Simulation summary

Q: What does DFT-r2SCAN give for Zr2GaSb3 (P-4m2) (+2.4% shear strain between [100] and [001])?
A: The min. optical phonon freq. at Γ (imag. as negative) is 82.55 cm-1.

Q: What does DFT-r2SCAN give for Hf2Mo (Cmcm)?
A: The min. optical phonon freq. at Γ (imag. as negative) is 71.27 cm-1.

Task: estimate the HISS result for Cd2AsBr (I-42d).
Answer: min. optical phonon freq. at Γ (imag. as negative) 30.78 cm-1

Task: estimate the DFT-PBEsol result for Cu2 Ga1 Ge1 La1 (I4mm).
Answer: min. optical phonon freq. at Γ (imag. as negative) 53.05 cm-1, phonon-limited basal-plane resistivity at room temperature 16.15 μΩ-cm, phonon contribution to the c-axis resistivity at room temperature 11.49 μΩ-cm, total EPC strength λ 0.342 and electronic mean free path ℓ at room temperature 9.854 nm

Q: What does DFT-PBEsol give for Cd1 Mg4 S6 Zn1 (C2/m) (at 10 GPa)?
A: The min. optical phonon freq. at Γ (imag. as negative) is 83.64 cm-1, the relative permittivity εr (electronic contribution, averaged over directions) is 6.634 and the orientationally averaged refractive index in the long-wavelength limit is 2.576.

Q: What does DFT-PBEsol give for Hf2LiGa (Fm-3m)?
A: The min. optical phonon freq. at Γ (imag. as negative) is 137.9 cm-1, the total EPC strength λ is 0.247 and the electronic mean free path ℓ at room temperature is 7.219 nm.

Q: What does DFT-r2SCAN give for Ga5 In1 Sb6 (P3m1)?
A: The min. optical phonon freq. at Γ (imag. as negative) is 27.62 cm-1.

Q: What does DFT-PBEsol give for InGa2P3 (C2/m)?
A: The min. optical phonon freq. at Γ (imag. as negative) is 52.48 cm-1, the Tr(κL)/3 at room temperature is 21.70 W m-1 K-1 and the Tr(κL)/3 at room temperature with zero isotopic mass variance is 21.96 W m-1 K-1.

Q: What does DFT-PBEsol give for C5 Mo1 Nb1 W3 (P3m1)?
A: The min. optical phonon freq. at Γ (imag. as negative) is 96.62 cm-1, the phonon-limited basal-plane resistivity at room temperature is 16.93 μΩ-cm, the phonon contribution to the c-axis resistivity at room temperature is 49.09 μΩ-cm, the total EPC strength λ is 0.258 and the electronic mean free path ℓ at room temperature is 9.909 nm.

Task: estimate the PET-OMAD-S (machine-learned potential) result for ordered Zn0.5Hg0.5Se0.5Te0.5 (P3m1) ((001) plane strained biaxially by +3%, remaining dimensions unchanged).
Answer: min. optical phonon freq. at Γ (imag. as negative) 22.03 cm-1

Task: estimate the PET-OMat-S (machine-learned potential) result for P2 Rh1 Sc6 (P-62m).
Answer: min. optical phonon freq. at Γ (imag. as negative) 55.42 cm-1

Task: estimate the DFT-PBEsol result for Al5P2As2Sb (R3m).
Answer: min. optical phonon freq. at Γ (imag. as negative) 43.61 cm-1

Task: estimate the r2SCAN+D3(BJ)-ATM result for delafossite YCuO2 (R-3m).
Answer: min. optical phonon freq. at Γ (imag. as negative) 126.7 cm-1, relative permittivity εr (electronic contribution, averaged over directions) 4.647, orientationally averaged refractive index in the long-wavelength limit 2.156 and birefringence (ne − no) -0.159

Q: What does rVV10 give for Se2 Sn1 Zn1 (P63mc) (constrained to the SnZnS2 lattice)?
A: The min. optical phonon freq. at Γ (imag. as negative) is 17.47 cm-1.

Task: estimate the PET-OMAD-S (machine-learned potential) result for La1 Na1 S4 Sr2 (P2/m).
Answer: min. optical phonon freq. at Γ (imag. as negative) 68.36 cm-1

Q: What does rev-vdW-DF2 give for Sc2CI2 (R-3m) (started as C2/m)?
A: The min. optical phonon freq. at Γ (imag. as negative) is 60.17 cm-1.